When Mg2Pd5Sn (No. 55) is calculated with DFT-r2SCAN, the ΔE_hull is 0.0 meV atom⁻¹, the cohesive energy is 4.07 eV atom⁻¹, the total density of states (TDOS) at EF is 0.20 per eV per atom, the band-structure Sommerfeld coefficient γ_band is 3.76 mJ/(mol K²), the volumetric mass density is 9.19 g/cm^3 and the E_form (SOC) is -0.668 eV atom⁻¹.

We ran PBEsol+DMFT on CaRh3SiGe (P-6m2) and found that its coefficient of the T-linear term in the electronic heat capacity is 5.544 mJ/(mol K²).

We ran PBEsol+DMFT on Cr6Al2GaC3 (C2/m) and found that its coefficient of the T-linear term in the electronic heat capacity is 58.90 mJ/(mol K²).

We ran r²SCAN+U on RaEuFe2O5 (No. 139) and found that its total density of states (TDOS) at EF is 0.61 per eV per atom, its band-structure Sommerfeld coefficient γ_band is 12.96 mJ/(mol K²) and its volumetric mass density is 7.80 g/cm^3.